DFT results

r²SCAN + SOC predicts that electrons in double perovskite Ba2MgTeO6 has a highest power factor over relaxation time (300 K) of 2.5 ×10¹⁰ W/(m K² s), a highest power factor over relaxation time (600 K) of 6.9 ×10¹⁰ W/(m K² s) and a highest power factor over relaxation time (900 K) of 12 ×10¹⁰ W/(m K² s). r²SCAN predicts that beta-NbO(PO4) (space group P21/c, No. 14) has an energy above hull of 0.0 meV/atom, a cohesive energy of 6.13 eV/atom and a density of 3.39 g/cm³. HSE gives Ag2V2O7 (space group C2/c) a computed least direct gap of 2.06 eV. r²SCAN+rVV10 predicts that BPS4 (space group I222, No. 23) has an electron mass (along c) of 0.79 m_e, an electron mass (along b) of 0.81 m_e and an electron mass (along a) of 2.8 m_e. DFT-LDA predicts that AlB2-type VB2 (space group P6/mmm, No. 191) (+1.5% shear deformation between [0001] and [1-100]) has a lowest optical phonon at the zone centre (negative if imaginary) of 483.8 cm⁻¹. r²SCAN gives Au8Zn3 (space group C2/m, No. 12) a permittivity at 633 nm (ε1) of -17 and a permittivity at 633 nm (ε2) of 7.1. r²SCAN50 predicts that Cs2CaCdSb2 (space group P-4m2) has a computed band gap of 3.20 eV. HSE gives Zr4TeO11 (space group P-1) an energy above competing phases of 62 meV/atom. r²SCAN+U predicts that CuCoV4O12 (space group P1, No. 1) has a nearest neighbours (V–O) of 1.65 Å, a nearest neighbours (Cu–O) of 1.96 Å and a nearest neighbours (Co–O) of 1.99 Å. r²SCAN + SOC predicts that holes in ordered Ba2SiTe2.5Se1.5 (space group P1, No. 1) has a highest power factor over relaxation time (300 K) of 4.2 ×10¹⁰ W/(m K² s), a highest power factor over relaxation time (600 K) of 11 ×10¹⁰ W/(m K² s) and a highest power factor over relaxation time (900 K) of 15 ×10¹⁰ W/(m K² s). r²SCAN+rVV10 gives ordered Rb0.5Na0.5CdSb (space group P-3m1, No. 164) a field gradient Vzz (Rb) of -0.64 ×10²¹ V/m², a field gradient's asymmetry (Rb) of 0.00, a quadrupole coupling size (Rb) of 2.07 MHz, a highest NQR line (Rb) of 1.04 MHz, a field gradient Vzz (Na) of 0.122 ×10²¹ V/m² and a field gradient's asymmetry (Na) of 0.00. r²SCAN gives LiSr4B3N6 (space group Im-3m) an electron density of states mass of 0.39 m_e, an effective density of conduction states at 300 K of 6.2e+18 per cm³, a distance to the next conduction band of 0.85 eV, a hole mass of 0.91 m_e, a hole density of states mass of 1.8 m_e and an effective density of valence states at 300 K of 6e+19 per cm³. r²SCAN+rVV10 predicts that V3NiSb5 (space group Cmc21) has a density of 7.57 g/cm³, an energy above competing phases of 76 meV/atom, a cohesive energy of 3.93 eV/atom and a states at Fermi level of 0.51 per eV per atom. r²SCAN gives YRhAs (space group P21/m, No. 11) a mean Bader basin volume (Y) of 14.6 Å³, a mean Bader basin volume (Rh) of 19.9 Å³ and a mean Bader basin volume (As) of 20.8 Å³. r²SCAN gives Mn3Fe3Si2 (space group R3m, No. 160) a shear modulus of 44.3 GPa, a Young's modulus of 120 GPa, a Poisson ratio of 0.36, a density of 6.77 g/cm³, a hydrostatic bulk modulus of 138 GPa and a universal anisotropy index of 55. r²SCAN gives O-site N complexed with O-site N in wurtzite ZnO a binding energy (positive if they attract) (N_O(+1) + N_O(+1) → N_O–N_O(+2)) of 2.25 eV, a binding energy (positive if they attract) (N_O(-1) + N_O(0) → N_O–N_O(-1)) of 0.41 eV and a binding energy (positive if they attract) (N_O(-1) + N_O(-1) → N_O–N_O(-2)) of -0.44 eV. a calculation of effective masses (r²SCAN on HSE06+D3's structure, without spin-orbit coupling) predicts that Sc2TeSe2 (space group Immm, No. 71) has a distance from the holes' edge to the other spin's of 0.00 eV. GGA-PBEsol gives ZrTaSi (space group Imma, No. 74) a longitudinal speed of sound in a polycrystal of 5.450 km/s, a transverse speed of sound in a polycrystal of 3.020 km/s and an elastic Debye temperature of 386.2 K. DFT-LDA gives Nb-site Pd in A15 Nb3Si (1 out of 24) (remark: doubtful: it includes the strain energy of another functional's geometry) a substitution energy of -0.68 eV. r²SCAN+U+rVV10 gives C4H6MnO6 (space group P212121, No. 19) a computed band gap of 4.12 eV. r²SCAN + SOC predicts that Rb2SeI2Cl4 (space group I4/m, No. 87) has a valence spin splitting of 0.00 meV, a valence spin splitting coefficient α of 0.00 eV Å, a conduction spin splitting of 0.00 meV and a conduction spin splitting coefficient α of 0.00 eV Å. r²SCAN predicts that monoclinic Li3Sc2(PO4)3 has a mean Bader basin volume (Li) of 3.4 Å³, a mean Bader basin volume (Sc) of 8.4 Å³, a mean Bader basin volume (P) of 2.8 Å³ and a mean Bader basin volume (O) of 16.7 Å³. r²SCAN gives BaBe2N2 (space group I4/mcm, No. 140) (at 600 kelvin) a median speed (heat carriers along the best direction) of 4.1 km/s and a median lifetime (heat carriers along the best direction) of 1.0 ps. WC predicts that SrMgO4 (space group C2, No. 5) ((100)-plane biaxial strain: +1.5%, cell clamped out of plane) has a mean electron mass of 1.29 m_e.